Computed values

Formula & Space group & Theory & Fermi-level DOS projected onto Y 4d orbitals (per eV per Y atom) & Fermi-level DOS projected onto Ge 4s orbitals (per eV per Ge atom) & Fermi-level DOS projected onto Ge 4p orbitals (per eV per Ge atom) & Fermi-level DOS projected onto Si 3p orbitals (per eV per Si atom) & Fermi-level DOS projected onto Se 4p orbitals (per eV per Se atom) \\
\hline
ordered Y$_2$Ge$_{0.25}$Si$_{0.75}$Se & R$\bar{3}$m, No. 166 & r2SCAN meta-GGA & 0.15 & 0.00 & 0.20 & 0.19 & 0.042 \\